First-principles data

[r2SCAN] CaMgIn4 (space group Immm): optical absorption per unit volume of a small spherical particle in water between 400 and 700 nm = 9.1 μm²/μm³, optical absorption per unit volume of a small spherical particle in water between 700 and 1350 nm = 3.6 μm²/μm³
[r2SCAN] Cu2PdTe4 (space group Imma): optical absorption per unit volume of a small spherical particle in water between 400 and 700 nm = 35 μm²/μm³, optical absorption per unit volume of a small spherical particle in water between 700 and 1350 nm = 5.7 μm²/μm³
[r2SCAN] WRhPt6 (space group I4/mmm): optical absorption per unit volume of a small spherical particle in water between 400 and 700 nm = 9.6 μm²/μm³, optical absorption per unit volume of a small spherical particle in water between 700 and 1350 nm = 2.4 μm²/μm³
[r²SCAN+rVV10] Sr2Sn2Bi (space group P4/mbm): optical absorption per unit volume of a small spherical particle in water between 400 and 700 nm = 15 μm²/μm³, optical absorption per unit volume of a small spherical particle in water between 700 and 1350 nm = 7.3 μm²/μm³
[r2SCAN] Th4Ge3N2 (space group C2/m): optical absorption per unit volume of a small spherical particle in water between 400 and 700 nm = 12 μm²/μm³, optical absorption per unit volume of a small spherical particle in water between 700 and 1350 nm = 4.5 μm²/μm³
[r2SCAN] ordered Ta0.25Nb0.75Ru (space group P4/mmm): optical absorption per unit volume of a small spherical particle in water between 400 and 700 nm = 8.0 μm²/μm³, optical absorption per unit volume of a small spherical particle in water between 700 and 1350 nm = 4.3 μm²/μm³
[r²SCAN+rVV10] Sr6Sb2ON (space group Fm-3m): optical absorption per unit volume of a small spherical particle in water between 400 and 700 nm = 4.6 μm²/μm³, optical absorption per unit volume of a small spherical particle in water between 700 and 1350 nm = 14 μm²/μm³
[r2SCAN] La3PdIn5 (space group P-62m): optical absorption per unit volume of a small spherical particle in water between 400 and 700 nm = 16 μm²/μm³, optical absorption per unit volume of a small spherical particle in water between 700 and 1350 nm = 3.9 μm²/μm³
[r2SCAN] Nb3Pd (space group Cmmm): optical absorption per unit volume of a small spherical particle in water between 400 and 700 nm = 13 μm²/μm³, optical absorption per unit volume of a small spherical particle in water between 700 and 1350 nm = 3.0 μm²/μm³
[r2SCAN] Zr3Pd4P4 (space group Immm): optical absorption per unit volume of a small spherical particle in water between 400 and 700 nm = 13 μm²/μm³, optical absorption per unit volume of a small spherical particle in water between 700 and 1350 nm = 5.2 μm²/μm³
[r2SCAN] Zr2P3S (space group P4mm): optical absorption per unit volume of a small spherical particle in water between 400 and 700 nm = 11 μm²/μm³, optical absorption per unit volume of a small spherical particle in water between 700 and 1350 nm = 4.9 μm²/μm³
[r2SCAN] Sc2Ni2Ag (space group P4/mbm): optical absorption per unit volume of a small spherical particle in water between 400 and 700 nm = 18 μm²/μm³, optical absorption per unit volume of a small spherical particle in water between 700 and 1350 nm = 5.4 μm²/μm³
[r2SCAN] Sc3ZrC2Se2 (space group P3m1): optical absorption per unit volume of a small spherical particle in water between 400 and 700 nm = 12 μm²/μm³, optical absorption per unit volume of a small spherical particle in water between 700 and 1350 nm = 3.1 μm²/μm³
[r2SCAN] CaPtCu (space group Imma): optical absorption per unit volume of a small spherical particle in water between 400 and 700 nm = 20 μm²/μm³, optical absorption per unit volume of a small spherical particle in water between 700 and 1350 nm = 4.7 μm²/μm³
[r²SCAN+rVV10] SrCaN (space group R3m): optical absorption per unit volume of a small spherical particle in water between 400 and 700 nm = 11 μm²/μm³, optical absorption per unit volume of a small spherical particle in water between 700 and 1350 nm = 16 μm²/μm³
[r2SCAN] YNi2Al (space group R-3m): optical absorption per unit volume of a small spherical particle in water between 400 and 700 nm = 23 μm²/μm³, optical absorption per unit volume of a small spherical particle in water between 700 and 1350 nm = 5.7 μm²/μm³
[r2SCAN] L10 CoNi: optical absorption per unit volume of a small spherical particle in water between 400 and 700 nm = 12 μm²/μm³, optical absorption per unit volume of a small spherical particle in water between 700 and 1350 nm = 3.8 μm²/μm³
[r2SCAN] Sr2PtCuIn4 (space group Amm2): optical absorption per unit volume of a small spherical particle in water between 400 and 700 nm = 18 μm²/μm³, optical absorption per unit volume of a small spherical particle in water between 700 and 1350 nm = 6.0 μm²/μm³
[r2SCAN] RhCuAl2 (space group Cmme): optical absorption per unit volume of a small spherical particle in water between 400 and 700 nm = 10 μm²/μm³, optical absorption per unit volume of a small spherical particle in water between 700 and 1350 nm = 2.5 μm²/μm³
[r2SCAN] ScPtSi (space group P-6m2): optical absorption per unit volume of a small spherical particle in water between 400 and 700 nm = 14 μm²/μm³, optical absorption per unit volume of a small spherical particle in water between 700 and 1350 nm = 6.4 μm²/μm³
[r2SCAN] Mg3HfRh4 (space group P4/mmm): optical absorption per unit volume of a small spherical particle in water between 400 and 700 nm = 19 μm²/μm³, optical absorption per unit volume of a small spherical particle in water between 700 and 1350 nm = 6.1 μm²/μm³
[r2SCAN] CaCoB4 (space group Pbam): optical absorption per unit volume of a small spherical particle in water between 400 and 700 nm = 12 μm²/μm³, optical absorption per unit volume of a small spherical particle in water between 700 and 1350 nm = 4.2 μm²/μm³
[r2SCAN] LaPdGa3Ge (space group I4mm): optical absorption per unit volume of a small spherical particle in water between 400 and 700 nm = 13 μm²/μm³, optical absorption per unit volume of a small spherical particle in water between 700 and 1350 nm = 5.8 μm²/μm³
[r2SCAN] Ti2SiN (space group P63/mmc): optical absorption per unit volume of a small spherical particle in water between 400 and 700 nm = 14 μm²/μm³, optical absorption per unit volume of a small spherical particle in water between 700 and 1350 nm = 5.8 μm²/μm³
[r2SCAN] Mg4Pd2InAl (space group P-6m2): optical absorption per unit volume of a small spherical particle in water between 400 and 700 nm = 18 μm²/μm³, optical absorption per unit volume of a small spherical particle in water between 700 and 1350 nm = 5.4 μm²/μm³
[r2SCAN] HfZnGa (space group P-6m2): optical absorption per unit volume of a small spherical particle in water between 400 and 700 nm = 12 μm²/μm³, optical absorption per unit volume of a small spherical particle in water between 700 and 1350 nm = 4.9 μm²/μm³
[r2SCAN] Ni3ZnB (space group Pmma): optical absorption per unit volume of a small spherical particle in water between 400 and 700 nm = 17 μm²/μm³, optical absorption per unit volume of a small spherical particle in water between 700 and 1350 nm = 5.0 μm²/μm³
[r2SCAN] Hf2GaGe3 (space group Amm2): optical absorption per unit volume of a small spherical particle in water between 400 and 700 nm = 9.6 μm²/μm³, optical absorption per unit volume of a small spherical particle in water between 700 and 1350 nm = 4.5 μm²/μm³
[r2SCAN] Ca2MgAu3Al4 (space group P-4m2): optical absorption per unit volume of a small spherical particle in water between 400 and 700 nm = 26 μm²/μm³, optical absorption per unit volume of a small spherical particle in water between 700 and 1350 nm = 5.0 μm²/μm³
[r2SCAN] Ni2GaGe2 (space group Pmmn): optical absorption per unit volume of a small spherical particle in water between 400 and 700 nm = 16 μm²/μm³, optical absorption per unit volume of a small spherical particle in water between 700 and 1350 nm = 4.3 μm²/μm³
[r2SCAN] MnNi2Cu (space group P4/mmm): optical absorption per unit volume of a small spherical particle in water between 400 and 700 nm = 16 μm²/μm³, optical absorption per unit volume of a small spherical particle in water between 700 and 1350 nm = 5.8 μm²/μm³
[r2SCAN] PrPtAl (space group Pnma): optical absorption per unit volume of a small spherical particle in water between 400 and 700 nm = 21 μm²/μm³, optical absorption per unit volume of a small spherical particle in water between 700 and 1350 nm = 4.8 μm²/μm³